{"compound": "monoclinic C9H7AgN2", "space_group": "#4", "system": "point defect O_N, 2a position, fractional coordinates 0.02, 0.51, 0.29, equilibrated with the crystal's decomposition phases", "method": "r2SCAN+rVV10 with HSE06 band edges", "formation energy with Fermi level at valence band top (charge +1) [eV]": 0.78, "formation energy with Fermi level at valence band top (charge 0) [eV]": 2.77, "formation energy with Fermi level at valence band top (charge -1) [eV]": 6.15}
{"compound": "silver copper sulfide", "space_group": "#62", "system": "Sm-for-Ag substitution, at the allowed chemical potentials that minimize its formation energy", "method": "r2SCAN with HSE06 band edges", "remark": "further charges may be stable", "formation energy with Fermi level at valence band top (charge +2) [eV]": 1.93, "formation energy with Fermi level at valence band top (charge +1) [eV]": 2.63, "formation energy with Fermi level at valence band top (charge 0) [eV]": 3.60}
{"compound": "wurtzite gallium(III) nitride", "system": "point defect Sb_Ga, at the chemical potential limit most favorable to the defect", "method": "r2SCAN with HSE06 band edges", "remark": "further charges may be stable", "formation energy with Fermi level at valence band top (charge +2) [eV]": -0.24, "formation energy with Fermi level at valence band top (charge +1) [eV]": 2.22, "formation energy with Fermi level at valence band top (charge 0) [eV]": 5.01}
{"compound": "tetragonal BeZnGe2As4", "space_group": "#82", "system": "point defect V_Ge, 2b position, fractional coordinates 0, 0, 0.5, optimal growth conditions for forming the defect", "method": "r2SCAN with HSE06 band edges", "remark": "further charges may be stable", "formation energy with Fermi level at valence band top (charge +2) [eV]": 2.21, "formation energy with Fermi level at valence band top (charge +1) [eV]": 1.88, "formation energy with Fermi level at valence band top (charge 0) [eV]": 1.72, "formation energy with Fermi level at valence band top (charge -2) [eV]": 4.29, "formation energy with Fermi level at valence band top (charge -3) [eV]": 5.13, "formation energy with Fermi level at valence band top (charge -4) [eV]": 6.52}
{"compound": "tetragonal BaAgTeF", "space_group": "#129", "system": "point defect V_Te, at the chemical potential limit most favorable to the defect", "method": "r2SCAN+rVV10 with HSE06 band edges", "formation energy with Fermi level at valence band top (charge +2) [eV]": 1.20, "formation energy with Fermi level at valence band top (charge +1) [eV]": 1.49, "formation energy with Fermi level at valence band top (charge 0) [eV]": 1.86, "formation energy with Fermi level at valence band top (charge -1) [eV]": 3.95, "formation energy with Fermi level at valence band top (charge -2) [eV]": 6.16, "formation energy with Fermi level at valence band top (charge -3) [eV]": 8.88}
{"compound": "Hg3Se2Cl2", "space_group": "I213", "system": "F on Se's site, in the growth that favours it most", "method": "r2SCAN+rVV10 with HSE06 band edges", "formation energy with Fermi level at valence band top (charge +1) [eV]": -0.78, "formation energy with Fermi level at valence band top (charge -1) [eV]": 3.23}
{"compound": "stannite Ag2CdSnS4", "system": "point defect V_Sn, at the chemical potential limit most favorable to the defect", "method": "r2SCAN+rVV10 with HSE06 band edges", "remark": "further charges may be stable", "formation energy with Fermi level at valence band top (charge +3) [eV]": 1.98, "formation energy with Fermi level at valence band top (charge +2) [eV]": 1.48, "formation energy with Fermi level at valence band top (charge +1) [eV]": 2.21, "formation energy with Fermi level at valence band top (charge 0) [eV]": 2.81, "formation energy with Fermi level at valence band top (charge -1) [eV]": 4.12, "formation energy with Fermi level at valence band top (charge -2) [eV]": 5.46}
{"compound": "triclinic Bi4Ta2O11", "space_group": "#2", "system": "point defect Ta_i, at the chemical potential limit most favorable to the defect", "method": "r2SCAN with HSE06 band edges", "remark": "further charges may be stable", "formation energy with Fermi level at valence band top (charge +5) [eV]": -6.68, "formation energy with Fermi level at valence band top (charge +4) [eV]": -4.21, "formation energy with Fermi level at valence band top (charge +3) [eV]": -1.68, "formation energy with Fermi level at valence band top (charge +2) [eV]": 1.70, "formation energy with Fermi level at valence band top (charge +1) [eV]": 4.62}